| Crystal | Symmetry | Functional | Result |
|---|---|---|---|
| Co3Al2B2 | Cmmm, No. 65 | r2SCAN, Reuss's bound at 300 K | r2SCAN-calculated K_Reuss at 300 K 193.0 GPa |
| ZrCoC | P-62m | r2SCAN meta-GGA | shear elastic modulus 130 GPa; modulus of elasticity in tension 330 GPa; Poisson's ratio (μ) 0.27; crystal density 7.86 g/cm³; K 235 GPa; universal elastic anisotropy index 0.12 |
| NaCa4F10 | C2/m, No. 12 | r2SCAN meta-GGA | splitting between the highest spin-up and highest spin-down valence states 0.06 eV |
| NiAs-type nickel bismuthide | - | DFT (PBEsol) | magnetization M 0.00 μB/atom |